Computed values

With DFT-r2SCAN, we obtain for K2AgSbS3 [P213] a hole effective mass in the heaviest direction of 10.22 m_0, a vertical energy spacing from the valence band edge to the next band below of 0.03 eV, a minimum interband spacing to the next-higher band over near-edge electron states of 0.00 eV, a minimum energy spacing between the highest and second-highest valence bands near the band edge of 0.00 eV, an energy of the lowest opposite-spin conduction state above the conduction band minimum of 0.00 eV and a splitting between the spin-up and spin-down valence band maxima of 0.00 eV.
With DFT-r2SCAN, we obtain for alpha-cristobalite silica [#92] a hole effective mass in the heaviest direction of 2.60 m_0, a vertical energy spacing from the valence band edge to the next band below of 0.31 eV, a minimum interband spacing to the next-higher band over near-edge electron states of 2.96 eV, a minimum energy spacing between the highest and second-highest valence bands near the band edge of 0.24 eV, an energy of the lowest opposite-spin conduction state above the conduction band minimum of 0.00 eV and a splitting between the spin-up and spin-down valence band maxima of 0.00 eV.
With DFT-r2SCAN, we obtain for Hg6Si2O7 [C2/m] (remark: or more) a hole effective mass in the heaviest direction of 50 m_0.
With DFT-r2SCAN, we obtain for PbInBr3 [R-3] a hole effective mass in the heaviest direction of 1.393 m_0, a vertical energy spacing from the valence band edge to the next band below of 0.38 eV, a max(⟨me*⟩, ⟨mh*⟩) of 0.99 m_0 and a heavier-to-lighter carrier mean effective mass ratio of 1.05.
Calculations on Pb3Se2Br2 [#166] with DFT-r2SCAN yield a hole effective mass in the heaviest direction of 1.31 m_0, a vertical energy spacing from the valence band edge to the next band below of 0.94 eV, a minimum interband spacing to the next-higher band over near-edge electron states of 1.01 eV, a minimum energy spacing between the highest and second-highest valence bands near the band edge of 0.64 eV and an average effective mass of the heavier carrier (r2SCAN) of 0.48 m_0.
With r2SCAN+rVV10, we obtain for infinite-layer SrFeO2 [#123] (remark: or more) a hole effective mass in the heaviest direction of 50 m_0.
With r2SCAN+rVV10, we obtain for MgGeI4 [#10] a hole effective mass in the heaviest direction of 3.01 m_0, a vertical energy spacing from the valence band edge to the next band below of 1.08 eV, a minimum interband spacing to the next-higher band over near-edge electron states of 0.38 eV, a minimum energy spacing between the highest and second-highest valence bands near the band edge of 0.69 eV, an electron mass mn* along the lightest direction parallel to the layers of 0.27 m_0 and an in-plane electron effective mass anisotropy ratio (max/min) of 1.7.
Calculations on TlYTe2 (thallium yttrium telluride) [#166] with r2SCAN+rVV10 yield a hole effective mass in the heaviest direction of 0.27 m_0, a vertical energy spacing from the valence band edge to the next band below of 1.02 eV, a minimum interband spacing to the next-higher band over near-edge electron states of 0.51 eV and a minimum energy spacing between the highest and second-highest valence bands near the band edge of 0.93 eV.
Calculations on rubidium oxide (Rb2O) [#164] with DFT-r2SCAN (remark: or more) yield a hole effective mass in the heaviest direction of 50 m_0.
Calculations on TaNbS6 (tantalum niobium sulfide) [#2] with r2SCAN+rVV10 yield a hole effective mass in the heaviest direction of 9.24 m_0, a vertical energy spacing from the valence band edge to the next band below of 0.67 eV, a minimum interband spacing to the next-higher band over near-edge electron states of 0.05 eV, a minimum energy spacing between the highest and second-highest valence bands near the band edge of 0.04 eV and an avg. intralayer electron eff. mass of 0.41 m_0.
Calculations on Mn3SnTe4 (manganese tin telluride) [#166] with r2SCAN+rVV10 yield a hole effective mass in the heaviest direction of 0.70 m_0, a vertical energy spacing from the valence band edge to the next band below of 0.62 eV, a minimum interband spacing to the next-higher band over near-edge electron states of 0.03 eV and a minimum energy spacing between the highest and second-highest valence bands near the band edge of 0.28 eV.
Calculations on InGa(BO3)2 [#148] with r2SCAN+rVV10 yield a hole effective mass in the heaviest direction of 5.93 m_0, a vertical energy spacing from the valence band edge to the next band below of 0.40 eV, a minimum interband spacing to the next-higher band over near-edge electron states of 2.86 eV and a minimum energy spacing between the highest and second-highest valence bands near the band edge of 0.05 eV.
With DFT-r2SCAN, we obtain for barium oxide (BaO) [#194] a hole effective mass in the heaviest direction of 1.88 m_0, a vertical energy spacing from the valence band edge to the next band below of 0.25 eV, a minimum interband spacing to the next-higher band over near-edge electron states of 0.60 eV and a minimum energy spacing between the highest and second-highest valence bands near the band edge of 0.00 eV.
Calculations on PbHgI4 (lead mercury iodide) [#12] with DFT-r2SCAN yield a hole effective mass in the heaviest direction of 1.34 m_0, a vertical energy spacing from the valence band edge to the next band below of 0.40 eV, a minimum interband spacing to the next-higher band over near-edge electron states of 1.77 eV, a minimum energy spacing between the highest and second-highest valence bands near the band edge of 0.21 eV, an energy of the lowest opposite-spin conduction state above the conduction band minimum of 0.00 eV and a splitting between the spin-up and spin-down valence band maxima of 0.00 eV.
Calculations on half-Heusler ZrRhBi with r2SCAN+rVV10 yield a hole effective mass in the heaviest direction of 0.53 m_0, a vertical energy spacing from the valence band edge to the next band below of 0.00 eV, a minimum interband spacing to the next-higher band over near-edge electron states of 0.38 eV, a minimum energy spacing between the highest and second-highest valence bands near the band edge of 0.00 eV and a max(⟨me*⟩, ⟨mh*⟩) of 1.29 m_0.
Calculations on wurtzite-derived zinc titanium nitride with DFT-r2SCAN yield a hole effective mass in the heaviest direction of 9.06 m_0, a vertical energy spacing from the valence band edge to the next band below of 0.08 eV, a minimum interband spacing to the next-higher band over near-edge electron states of 0.17 eV and a minimum energy spacing between the highest and second-highest valence bands near the band edge of 0.00 eV.
Calculations on LaCd2SbO6 [R3] with DFT-r2SCAN yield a hole effective mass in the heaviest direction of 6.97 m_0, a vertical energy spacing from the valence band edge to the next band below of 0.19 eV, a minimum interband spacing to the next-higher band over near-edge electron states of 2.66 eV and a minimum energy spacing between the highest and second-highest valence bands near the band edge of 0.00 eV.
Calculations on PbInF7 (lead indium fluoride) [#14] with r2SCAN+rVV10 (remark: or more) yield a hole effective mass in the heaviest direction of 50 m_0.
With r2SCAN+rVV10, we obtain for Te2Cl [Pnma] a hole effective mass in the heaviest direction of 29.72 m_0, a vertical energy spacing from the valence band edge to the next band below of 0.02 eV, a minimum interband spacing to the next-higher band over near-edge electron states of 0.00 eV, a minimum energy spacing between the highest and second-highest valence bands near the band edge of 0.00 eV, an energy of the lowest opposite-spin conduction state above the conduction band minimum of 0.00 eV and a splitting between the spin-up and spin-down valence band maxima of 0.00 eV.
Calculations on aluminum antimonate (AlSbO4) [#65] with DFT-r2SCAN yield a hole effective mass in the heaviest direction of 1.76 m_0, a vertical energy spacing from the valence band edge to the next band below of 0.68 eV, a minimum direct CB1–CB2 splitting near the CBM of 3.59 eV and a minimum energy spacing between the highest and second-highest valence bands near the band edge of 0.60 eV.
Calculations on Li3AgS2 [Ibam] with r2SCAN+rVV10 yield a hole effective mass in the heaviest direction of 0.99 m_0, a vertical energy spacing from the valence band edge to the next band below of 0.53 eV, a minimum interband spacing to the next-higher band over near-edge electron states of 0.43 eV and a minimum energy spacing between the highest and second-highest valence bands near the band edge of 0.46 eV.
With DFT-r2SCAN, we obtain for PbSO3 [P21/m] a hole effective mass in the heaviest direction of 5.119 m_0, a vertical energy spacing from the valence band edge to the next band below of 0.44 eV, a max(⟨me*⟩, ⟨mh*⟩) of 1.93 m_0 and a heavier-to-lighter carrier mean effective mass ratio of 2.54.
Calculations on NaYSe2 (sodium yttrium selenide) [#166] with r2SCAN+rVV10 yield a hole effective mass in the heaviest direction of 2.33 m_0, a vertical energy spacing from the valence band edge to the next band below of 0.00 eV, a minimum interband spacing to the next-higher band over near-edge electron states of 2.29 eV and a minimum energy spacing between the highest and second-highest valence bands near the band edge of 0.00 eV.
Calculations on BaCu2S2 (barium copper sulfide) [#139] with DFT-r2SCAN yield a hole effective mass in the heaviest direction of 3.86 m_0, a vertical energy spacing from the valence band edge to the next band below of 0.00 eV, a minimum direct CB1–CB2 splitting near the CBM of 1.21 eV and a minimum energy spacing between the highest and second-highest valence bands near the band edge of 0.00 eV.